Simulation summary

[OFR2] Fe3Si (Fm-3m): net magnetic moment per formula unit = 4.97 μB
[HISS] C2GaInMn6 (Fm-3m) (remark: another spin order may be lower): net moment per formula unit = 24.04 μB